{"formula": "monoclinic MoP2", "sg": "No. 12", "xc": "SCAN+rVV10", "unit cell volume (Z = 4) [Å³]": 173.4, "volume per atom [Å³]": 14.45}
{"formula": "tetragonal Y3Rh2Au3", "sg": "No. 123", "xc": "r²SCAN", "cell volume [Å³]": 161.5, "number of formula units Z": 1}
{"formula": "orthorhombic Sc2NiAl", "sg": "No. 25", "xc": "HSE06", "cell volume (4 atoms) [Å³]": 71.60}
{"formula": "hexagonal SrAg5", "sg": "No. 191", "xc": "LDA", "cell volume (6 atoms) [Å³]": 120.0}